| Compound | Symmetry | System | Method | Remark | Result |
|---|---|---|---|---|---|
| trigonal BaAgRhCl6 | P312 | - | r2SCAN+rVV10 | - | effective hole mass parallel to the ab plane 6.2 m₀; effective mass of holes in the c direction 5.3 m₀ |
| rhombohedral Mg7S2Se3Te2 | R3m | under biaxial strain of +1% in the (0001) plane | DFT-HSE06 | - | calculated lowest direct band-gap energy E_dir 2.284 eV |
| orthorhombic MoRu3 | Imm2 | - | DFT-r2SCAN | - | average Bader charge of Mo 0.71 e; average Bader charge of Ru -0.24 e |
| rhombohedral MnIr2Al4 | R-3m | (0001) surface, d_slab = 13.4 Å | PBEsol+SOC | doubtful: it includes the strain energy of another functional's geometry | surface energy per unit area 1.78 J/m² |
| GaVO3 | R-3 | - | r2SCAN+U | - | volume per atom 9.9 A^3/atom |
| cubic MgSn3 | Pm-3m | - | DFT-r2SCAN | - | Mg–Sn nearest-neighbor distance 3.30 Å |
| Ni3P(100) grown on CuAl2(211) | - | - | r2SCAN+rVV10 | - | interface separation energy 3.39 J/m²; shortest nearest-neighbor distance across the interface 2.26 Å; contact potential difference Φ(Ni3P) − Φ(CuAl2) 0.637 eV |
| orthorhombic ZrTi2Sb | Cmcm | - | DFT-r2SCAN | - | largest local moment 0.71 μB; μ_0M_s 0.00 T; Fermi-level spin polarization magnitude 0.00 %; lowest energy among non-FM spin configurations, referenced to FM -28 meV per magnetic atom |